Calculated properties

Compound; Symmetry; Functional; Result
Ca6CrSO7; F-43m; CHGNet 0.3.0 (machine-learned potential); unit cell volume (Z = 4) 942.5 Å³
Al3C3Y; R-3m; r²SCAN; unit cell volume (hexagonal axes, 42 atoms) 528.4 Å³
Hf3O8Si; Immm; LAK; cell volume (24 atoms) 272.8 Å³
O3SiZn; C2/m; GGA-PBEsol; unit cell volume (20 atoms) 185.2 Å³
B2C2Ca; I4/mcm; HSE06; "volume of the unit cell 211.2 Å³; number of atoms in the cell 20"
AsBr2Cd2; P21/c; r2SCAN+rVV10; "cell volume 547.4 Å³; number of atoms in the cell 20"
TbNbO4; C2/c; r²SCAN; "conventional cell volume 297.8 Å³; number of formula units Z 4"
FeGaZr4; P4/mcc; r2SCAN+rVV10; conventional cell volume (12 atoms) 234.2 Å³
BeCl4Li2; P-42m; r2SCANh; "unit cell volume 146.8 Å³; number of formula units Z 1; volume per atom 20.97 Å³"
LiPt2Zn; Fm-3m; r²SCAN; "unit cell volume (16 atoms) 213.6 Å³; volume per atom 13.35 Å³"
BH4LiO4; C2; r2SCAN+rVV10; cell volume V (Z = 2) 150.6 Å³
CaNa9O14PdSc4Tl; P-1; r²SCAN; "cell volume V (Z = 1) 381.9 Å³; volume per atom 12.73 Å³"
CaH6LaLi; P3; r²SCAN; cell volume V (9 atoms) 101.1 Å³
Ga6AlSb3As4; Imm2; GGA-PBEsol; "conventional cell volume (28 atoms) 704.9 Å³; volume per atom 25.17 Å³"
Ir5Zn2GeB2; Pmmm; r²SCAN; "unit cell volume (10 atoms) 126.1 Å³; volume per atom 12.61 Å³"
LuRuSn; P4/nmm; BEEF-vdW; "unit cell volume (Z = 2) 134.8 Å³; volume per atom 22.46 Å³"
GeIr; P213; GGA-PBEsol; unit-cell volume (Z = 4) 115.1 Å³
ZrSe2; P42/nmc; MACE-MPA-0 (machine-learned potential); cell volume (Z = 2) 146.2 Å³
B6Hf2Mg; P6/mmm; r²SCAN; "cell volume V (9 atoms) 88.01 Å³; volume per atom 9.778 Å³"
antiperovskite Ca3PbO; Pm-3m; r2SCAN+rVV10; "volume of the conventional unit cell 111.8 Å³; number of atoms in the cell 5; volume per atom 22.35 Å³"
LaSnZn; P4/nmm; r²SCAN; "cell volume 157.1 Å³; number of formula units Z 2"
Cu2S4SnZn; Pc; r2SCAN+rVV10; "cell volume 313.3 Å³; number of atoms in the cell 16; volume per atom 19.58 Å³"
T′-CuNd2O4; -; r2SCAN+U; "conventional cell volume (14 atoms) 191.7 Å³; volume per atom 13.69 Å³"
CaSc2O4; Pnma; GGA-PBEsol; "conventional cell volume 323.2 Å³; number of formula units Z 4; volume per atom 11.54 Å³"